Crystal; Symmetry; Method; Result
Zn4Sn3GeN8; P1; PBEsol; "conventional cell volume 205.5 Å³; number of atoms in the cell 16; volume per atom 12.84 Å³"
Ba2SnPbO6; Fm-3m; MACE-MPA-0 (machine-learned potential); conventional cell volume (Z = 4) 620.8 Å³
B7P4Sb3; R3m; PBEsol; conventional cell volume (hexagonal axes, 42 atoms) 594.8 Å³
CoNiSi4; R-3m; MACE-MPA-0 (machine-learned potential); "conventional cell volume (hexagonal axes) 236.5 Å³; number of atoms in the cell 18"